DFT results

## Nb4ZnC2P (space group P-6m2)
r2SCAN+SOC results
cell volume V (Z = 1): 113.0 Å³

## Th2PaO5Te (space group P4/nmm, no. 129)
r2SCAN+rVV10 results
cell volume (Z = 2): 306.7 Å³

## SbS (space group P63mc)
r2SCAN+D3(BJ) results
conventional cell volume: 112.4 Å³
number of formula units Z: 2

## YAu6In2 (space group C2/m)
r2SCAN meta-GGA results
unit cell volume: 353.5 Å³
number of atoms in the cell: 18
volume per atom: 19.64 Å³

## magnesium aluminum germanide MgAlGe (space group P4/nmm, no. 129)
DFT (PBE) results
unit-cell volume: 116.0 Å³
number of formula units Z: 2

## tantalum telluride Ta3Te4 (space group P63/m, no. 176)
DFT (PBEsol) results
unit cell volume: 351.2 Å³
number of atoms in the cell: 14

## AlGeF7 (space group Imma, no. 74)
r2SCAN meta-GGA results
unit cell volume (Z = 4): 454.3 Å³

## manganese iron sulfide Mn2FeS3 (space group I4/mmm, no. 139)
r2SCAN meta-GGA results
conventional cell volume: 200.6 Å³
number of formula units Z: 2

## RbH2I (space group Pmmn, no. 59)
r2SCAN+rVV10 results
cell volume V: 214.9 Å³
number of atoms in the cell: 8

## SrMnZnAs2 (space group P-3m1)
r2SCAN+rVV10 results
volume of the unit cell (Z = 2): 224.7 Å³

## CaLaAuCu intermetallic (space group F-43m, no. 216)
PET-OMAD-S (machine-learned potential) results
unit cell volume (16 atoms): 376.6 Å³

## NaInOS (space group Pmm2)
DFT (PBE) results
unit-cell volume: 84.92 Å³
number of formula units Z: 1

## Al3BP3N (space group Pmm2, no. 25)
r2SCAN+D3(BJ) results
unit cell volume: 246.3 Å³
number of formula units Z: 2
volume per atom: 15.39 Å³

## CsH2PO3S (space group Cm, no. 8)
HSE06 hybrid DFT results
cell volume: 276.2 Å³
number of formula units Z: 2
volume per atom: 17.26 Å³

## InGa5BSb7 (space group R3m, no. 160)
HSE06 hybrid DFT results
volume of the unit cell (hexagonal axes, 42 atoms): 1183 Å³
volume per atom: 28.17 Å³

## iridium tetrafluoride (IrF4) (space group Fdd2, no. 43)
MACE-MPA-0 (machine-learned potential) results
remark: doubtful: it relaxed to a cell whose proportions differ from the given one's by over 8%
conventional cell volume (Z = 8): 569.6 Å³